K2PtBr4 (space group P4/mmm), at 300 K
functional: r2SCAN+rVV10
lattice thermal conductivity within one 100 nm grain (a): 0.61 W/(m K)
lattice thermal conductivity within one 100 nm grain (b): 0.61 W/(m K)
lattice thermal conductivity within one 100 nm grain (c): 0.47 W/(m K)

KLiTmF5 (space group P21/c), at 300 K
functional: r²SCAN
lattice thermal conductivity within one 100 nm grain (a): 2.0 W/(m K)
lattice thermal conductivity within one 100 nm grain (b): 1.4 W/(m K)
lattice thermal conductivity within one 100 nm grain (c): 2.1 W/(m K)